DFT results

[HSE06 with r2SCAN's spin-orbit shift] vertical WSi2N4/SbI3 heterostructure of monolayers: calculated Eg(SbI3) = 2.416 eV, calculated Eg(WSi2N4) = 2.730 eV
[HSE06 with r2SCAN's spin-orbit shift] vertical GaSe/PtO2 heterostructure of monolayers: calculated Eg(PtO2) = 3.429 eV, calculated Eg(GaSe) = 2.983 eV
[HSE06 with r2SCAN's spin-orbit shift] vertical W0.25Mo0.75Se2/ZrNBr heterostructure of monolayers: calculated Eg(ZrNBr) = 2.579 eV, calculated Eg(Mo0.75W0.25Se2) = 1.776 eV
[HSE06 with r2SCAN's spin-orbit shift] vertical WSe2/SbI3 heterostructure of monolayers: calculated Eg(SbI3) = 2.416 eV, calculated Eg(WSe2) = 1.720 eV
[HSE06 with r2SCAN's spin-orbit shift] vertical CF/WSe2 heterostructure of monolayers: calculated Eg(WSe2) = 1.72 eV, calculated Eg(CF) = 4.91 eV
[HSE06 with r2SCAN's spin-orbit shift] SnO on SnS2: calculated Eg(SnS2) = 2.46 eV, calculated Eg(SnO) = 3.96 eV
[HSE06 with r2SCAN's spin-orbit shift] vertical SnSe2/WSe2 heterostructure of monolayers: calculated Eg(WSe2) = 1.72 eV, calculated Eg(SnSe2) = 1.45 eV
[HSE06 with r2SCAN's spin-orbit shift] vertical SnS2/HfS3 heterostructure of monolayers: calculated Eg(HfS3) = 1.94 eV, calculated Eg(SnS2) = 2.46 eV
[HSE06 with r2SCAN's spin-orbit shift] vertical MoO3/CdI2 heterostructure of monolayers (remark: unreliable, as it has next to no gap): calculated Eg(CdI2) = 3.12 eV, calculated Eg(MoO3) = 3.04 eV
[HSE06 with r2SCAN's spin-orbit shift] vertical CdCl2/CdPSe3 heterostructure of monolayers: calculated Eg(CdPSe3) = 2.37 eV, calculated Eg(CdCl2) = 5.39 eV
[HSE06 with r2SCAN's spin-orbit shift] vertical PdSe2/ZrSeS heterostructure of monolayers: calculated Eg(ZrSeS) = 1.38 eV, calculated Eg(PdSe2) = 2.25 eV
[HSE06 with r2SCAN's spin-orbit shift] GeS on PtSSe: calculated Eg(PtSSe) = 2.111 eV, calculated Eg(GeS) = 2.380 eV